Calculated properties

According to AMSET without the carriers' screening of phonons (r²SCAN's bands fitted to HSE06's, with spin-orbit coupling), ZrSnTe4 (space group Cmc21) has a polar optical phonon (POP) fraction of intrinsic electron scattering at 900 K of 92 %, an AMSET peak σS² along the most favourable axis divided by σS² along the least favourable axis at equal n-type doping and 900 K of 5.7, a maximum n-type power factor along the best axis at 900 K (AMSET) of 27.6 μW/(cm K²), an electrical conductivity σ calculated with AMSET for 10¹⁹ cm⁻³ electron doping at 900 K of 25 S/cm and a μe (n = 10¹⁹ cm⁻³, 900 K, AMSET) of 15 cm²/(V s).